Computed values

Task: estimate the DFT (r2SCAN) result for MgCdSe2 (Pmc21).
Answer: powder SHG coefficient 6.29 pm/V, largest nonlinear optical coefficient d with fundamental and second harmonic polarised in the same direction 11.8 pm/V and Miller coefficient 0.090 pm/V

Task: estimate the r2SCAN+rVV10 result for tetragonal Ti5Si4(001) on a cubic Si(111) substrate.
Answer: shortest film–substrate distance 2.37 Å and interfacial dipole shift -1.08 eV

Q: What does HSE06 with spin-orbit coupling where it matters, averaged at 300 K give for AgCsTe (P63/mmc) (carriers: both)?
A: The HSE06 mean hole effective mass mh* is 0.24 mₑ.

Q: What does rSCAN give for ZnCuPtHf (F-43m) (remark: doubtful: it includes the strain energy of another functional's geometry)?
A: The ΔHf is -0.61 eV per atom.

Task: estimate the DFT (r2SCAN) result for MnPt3Zn (C2/c).
Answer: maximum ρλ over the transport axes 21.2 ×10⁻¹⁶ Ω m²

Task: estimate the DFT (r2SCAN) result for InAgMg3 (Pm-3m).
Answer: position of the reflectivity dip 630 nm and R_min at the reflectivity dip 78 %

Q: What does r2SCAN+rVV10 give for Pt3Sn(111) on TiO2(101) (rutile structure) (remark: this method failed a lab check: a work of adhesion's change between two substrates)?
A: The separation work is 0.87 J/m^2, the W_adh (upper limit 2 × metal surface energy) is 0.87 J/m^2 and the Young's contact angle is 119 °.

Q: What does DFT (r2SCAN) give for GaZnMg5 (P4/mmm)?
A: The Im ε_inter at ħω = 0.5 eV is 76, the Im ε_inter at ħω = 0.75 eV is 39, the Im ε_inter at ħω = 1 eV is 26, the Im ε_inter at ħω = 1.25 eV is 36, the Im ε_inter at ħω = 1.5 eV is 34 and the Im ε_inter at ħω = 2 eV is 17.

Q: What does r2SCAN+rVV10 give for C24H32Cl12N6O2Pd3 (P-1)?
A: The calculated direct gap Eg^dir is 1.80 eV.

Task: estimate the r2SCAN+rVV10 result for IrMnSb6 (C2/m).
Answer: density of states at the Fermi level with spin-orbit coupling 0.34 per eV per atom

Task: estimate the hybrid DFT (HSE06) result for the (011) surface of BaLaAgSe3 (Cmcm) (ending in Ag over Se, from the bulk band edges).
Answer: E_vac − E_VBM 5.89 eV

Q: What does vdW-DF-C09 give for Ca2CN2I2 (C2/m)?
A: The cell volume per atom is 24.5 Å³ per atom.

Q: What does DFT (r2SCAN) give for TaHf5N6 (C2/m)?
A: The electronic DOS at the Fermi energy is 0.31 per eV per atom.

Task: estimate the r2SCAN with HSE06 band edges result for a Sr vacancy defect in CaSrO2 (I41/amd) (in the growth that favours it most).
Answer: formation energy at the VBM for charge state +1 3.51 eV, formation energy at the VBM for charge state -1 4.08 eV and formation energy at the VBM for charge state -2 5.56 eV

Q: What does r2SCAN+rVV10 give for AmKSiS4 (P21)?
A: The electron effective mass along [101] is 8.5 mₑ, the electron m* (∥ b) is 11 mₑ and the electron m* at 14° relative to [10−1] is 14 mₑ.

Q: What does DFT (r2SCAN) give for GaBi2O6 (P42/mnm)?
A: The smallest principal value of ħω_p is 2.58 eV, the principal plasma energy ratio ħω_p,mid/ħω_p,max is 1, the flat-surface absorptance averaged over the solar spectrum is 76 %, the T_vis (daylight, 10 nm thick film) is 89 %, the plasmonic quality factor −ε1/ε2 at 633 nm is 0.00 and the spectral reflectance at 633 nm is 11 %.

Task: estimate the r2SCAN+rVV10 result for a Bi dopant on a Se site in GaCsSe2 (C2/c) (1 in 16) (remark: doubtful: it includes the strain energy of another functional's geometry).
Answer: energy of substitution 2.56 eV

Task: estimate the r2SCAN+rVV10 result for wurtzite beryllium selenide.
Answer: density ρ 4.28 g/cm3, energy relative to competing phases 8 meV/atom and atomisation energy per atom 4.23 eV per atom
In experiments on BeSe (F-43m), the cohesive energy is 725 kJ/mol (heats of formation). In experiments on BeSe (sphalerite, F-43m), the density is 4.315 g/cm³.

Task: estimate the r2SCAN+rVV10 with HSE06 band edges result for a Sr-on-Ca antisite in Ca3SrTe4 (Cmmm) (site 4f at 0.25 0.25 0.5, in the growth that favours it most).
Answer: formation energy at the VBM for charge state 0 0.03 eV

Q: What does DFT (r2SCAN) give for a neutral O vacancy in Sr2IrO4 (I41/acd) (site 16f at 0.2 0.45 0.12, O-rich)?
A: The formation energy before relaxation is 3.87 eV and the Δμ_tot is 0.2 Bohr magnetons.

Task: estimate the DFT (r2SCAN) result for Sn-119 Mossbauer data on SnGaRu2La2 (Cm).
Answer: Sn isomer shift δ (vs. CaSnO3 or SnO2) 1.82 mm/s, Mössbauer quadrupole splitting of tin -1.53 mm/s, zz component of the Sn electric-field-gradient tensor in its principal axis system 16.3 ×10²¹ V/m² and Sn quadrupolar asymmetry parameter ηQ 0.91

Q: What does DFT (r2SCAN) give for Nd3NaGeS7 (P63)?
A: The me* is 0.94 mₑ.

Task: estimate the DFT (r2SCAN) result for Nb3Zn3N (Fd-3m).
Answer: magnetization M 0.00 Bohr magnetons per atom

Q: What does DFT (r2SCAN) give for the (11-20) surface plane of Ga4ZnAs4S (R3m)?
A: The E_vac − E_VBM is 5.28 eV.